DFT results

Within r2SCAN+rVV10, CdCa2S3 (P-3m1, no. 164) is found to have a conventional cell volume of 131.0 Å³ and a number of atoms in the cell of 6.
Pt2GeSi (Pmn21, no. 31) was studied in GGA-PBE, where its unit cell volume equals 128.9 Å³ and its number of formula units Z equals 2.
Within GGA-PBEsol, Ti6Sn2O (Fm-3m) is found to have a unit cell volume of 561.8 Å³ and a number of atoms in the cell of 36.
Within PET-OMAD-S (machine-learned potential), Ti3Ta2C5 (Immm, no. 71) is found to have a unit cell volume of 206.4 Å³ and a number of formula units Z of 2.